Calculated properties

Compound & Symmetry & Theory & net magnetization [μ_B/atom] \\
\hline
ordered ZnTe0.25Se0.75 & P-43m & r2SCAN+rVV10 & 0.00 \\
Nb2O5 (niobium pentoxide) & C2 & HSE06 hybrid DFT & 0.00 \\